crystal & symmetry & functional & result \\
\hline
AlB2-type BaGa2 & P6/mmm & HSE06 & unit cell volume (Z = 1) 87.84 Å³; volume per atom 29.28 Å³ \\
La3Tl3Se2STe3 & Cm & optB88-vdW & volume of the conventional unit cell 830.5 Å³; number of atoms in the cell 24; volume per atom 34.60 Å³ \\
Ta3SeS3 & Cm & PBE & volume of the unit cell 255.9 Å³; number of formula units Z 2 \\
CdNi$_3$ & Pmm2 & PBEsol & unit-cell volume 50.06 Å³; number of formula units Z 1; volume per atom 12.52 Å³ \\
NiLa$_2$I & P6$_3$/mmc & PBEsol & unit cell volume (8 atoms) 237.7 Å³; volume per atom 29.71 Å³ \\
Gd$_2$Ba$_3$P$_4$S$_{16}$ & Pbcn & HSEsol & volume of the unit cell (Z = 4) 2466 Å³ \\
Sr$_2$BN$_2$Br & R$\bar{3}$m & PBE & volume of the conventional unit cell (hexagonal axes, 18 atoms) 399.7 Å³ \\
RuZr$_2$O$_6$ & P2$_1$/c & r2SCAN & cell volume V (Z = 4) 412.6 Å³ \\
Pt$_2$BaS$_3$ & P4$_1$2$_1$2 & r2SCAN & unit cell volume (Z = 4) 575.3 Å³; volume per atom 23.97 Å³ \\
PtErO$_2$ & R$\bar{3}$m & PBEsol & cell volume (hexagonal axes, Z = 3) 179.3 Å³ \\
Si$_7$Ge & P$\bar{4}$3m & PET-MAD-S 1.6 (machine-learned potential) & cell volume V 163.7 Å³; number of formula units Z 1 \\
1T-palladium diselenide & - & LDA & conventional cell volume 57.73 Å³; number of atoms in the cell 3 \\
SrMnN2 & Pbca & r2SCAN & conventional cell volume 917.8 Å³; number of formula units Z 16 \\
SnPbSc$_2$O$_6$ & Pmm2 & PBEsol & unit-cell volume 157.5 Å³; number of atoms in the cell 10 \\
Ti2Fe3Ga & P63/mmc & r2SCAN & volume of the conventional unit cell 161.8 Å³; number of formula units Z 2; volume per atom 13.48 Å³ \\
Sb$_3$GaSe$_3$STe$_2$ & Cm & r2SCAN+D3(BJ) & unit-cell volume 552.8 Å³; number of formula units Z 2 \\